Simulation summary

* tetragonal FePd4Sc5 in #123: HISS cell volume V (10 atoms) 173.6 Å³
* tetragonal ordered In0.5Al0.5Sb in #115: r²SCAN+D3(BJ) cell volume V 126.0 Å³, number of atoms in the cell 4